Computed values

r2SCAN meta-GGA predicts that Hf5 Sc1 Zr2 [Fmm2] has a bulk modulus B$_0$ of 99 GPa.
r2SCAN meta-GGA gives Al$_{i}$ in ilmenite-type LiNbO$_3$ a change in total cell magnetisation on addition of one aluminum atom of 1 μ_B.
r2SCAN meta-GGA predicts that Ba2Pd2In [Fdd2] has a free-carrier plasma energy without interband screening of 2.25 eV, a minimum principal-axis bare plasma energy ħω_p,min of 1.93 eV, a lowest plasmon energy of 8.78 eV, a negative of the ratio of the real to the imaginary part of the permittivity at 633 nm of 0.40, an α$_s$ (opaque sample) of 45 % and a visible transmittance T$_{vis}$ at a film thickness of 10 nm of 39 %.
r2SCAN meta-GGA gives Al2 Fe4 Y3 [P$\bar{1}$] a modulus of elasticity in shear of 53.2 GPa and an elastic modulus of 131 GPa.
r2SCAN meta-GGA predicts that In3 Ta1 Zr4 [I4/mmm] has a real permittivity ε′ at 633 nm of 3.7 and an ε$_2$ at 633 nm of 29.
r2SCAN meta-GGA predicts that Y3Ni2Si4 [C2/m] has an occupation n_4d per Y atom of 2.2, an occupied Y 4d band center relative to the Fermi level of -2.64 eV, an occupation n_3d per Ni atom of 8.9, an occupied Ni 3d band center relative to the Fermi level of -2.20 eV, an occupation n_3p per Si atom of 3.0 and an occupied Si 3p band center relative to the Fermi level of -3.11 eV.
AM05 predicts that Bi1 Mn2 O5 [Pbam] has an aggregate shear modulus of 73.3 GPa, an E (polycrystalline average) of 189 GPa, a ν (polycrystalline) of 0.289, a stiffness matrix element C11 of 174 GPa, a stiffness matrix element C12 of 108 GPa and a stiffness matrix element C13 of 92.5 GPa.
HSE06+SOC predicts that electrons in the conduction band of Ca5 Se6 Sr1 [C2/m] has a (PF/τ)_max (300 K) of 10 ×10¹⁰ W/(m K² s), a (PF/τ)_max (600 K) of 29 ×10¹⁰ W/(m K² s) and a (PF/τ)_max (900 K) of 49 ×10¹⁰ W/(m K² s).
HSE06+D3 gives a two-dimensional (2D) nanosheet of Pd1 Se4 Sn1 [C2/m] (1 layer) a surface IP of 6.2 eV.
r2SCAN+rVV10 gives Rb2AgIrCl6 [Fm-3m] an energy above the ground-state hull of 0.0 meV atom⁻¹, an atomisation energy per atom of 3.42 eV per atom, a mass density of 4.54 g cm⁻³ and a formation enthalpy with spin-orbit coupling of -1.400 eV per atom.
r2SCAN+rVV10 with HSE06 band edges gives Va$_{Sr}$ in Al1 P3 Sr3 [Cmce] (site 8f at 0 0.17 0.15) a charge-state transition level (-/2-) referenced to the VBM of 0.69 eV and a charge-state transition level (-/2-) under the CBM of 1.10 eV.
r2SCAN+rVV10 gives a-SiAlCaO$_x$ (Si:Al:Ca = 59:31:10) (remark: a learned potential made the glass) a harmonic specific heat at 500 K of 0.966 J/(g K) and a harmonic specific heat at 600 K of 1.03 J/(g K).